Calculated properties

compound; functional; remark; electrode work function (WF) after interface cleavage [eV]; rigid work of separation [J m⁻²]
crystalline Zr3NbC4 on amorphous Al2O3; r2SCAN; a learned potential made the glass; 3.418; 1.345
crystalline MoVN2 on amorphous HfSiO4; r2SCAN; a learned potential made the glass; 3.431; 1.130
Ta₃V/ZrO₂ interface; r2SCAN; a learned potential made the glass; 4.08; 3.60